At the DFT-LDA level, a 2D sheet of r-BN (3 ML) shows an energy of cleavage of 0.2 J/m2.
At the rev-vdW-DF2 level, a sheet of WO2F2 in Cmcm (3 layers) shows an energy of cleavage of 0.3 J/m2.
According to revPBE+D3(BJ), a 2D sheet of matlockite-type BiOI (2 ML) has an energy of cleavage of 0.5 J/m2.
According to rev-vdW-DF2, a 2D sheet of rhombohedral InB2N3 in R-3c, No. 167 (3 ML) has an energy of cleavage of 0.4 J/m2.
According to r²SCAN+rVV10, a 2D sheet of rhombohedral SnHfO3 in R-3, No. 148 (2 ML) has an energy of cleavage of 0.2 J/m2.
According to PBEsol+D3(BJ), a sheet of 4H-SnS2 in P63mc (3 layers) has an energy of cleavage of 0.5 J/m2.
According to PBE+D3(BJ), a 2D sheet of Janus SnSSe in P3m1, No. 156 (1-layer) has an energy of cleavage of 0.3 J/m2.
According to GGA-PBE, a 2D sheet of trigonal WSSe in P-3m1, No. 164 (1-layer) (remark: doubtful: it includes the strain energy of another functional's geometry) has an energy of cleavage of -0.1 J/m2.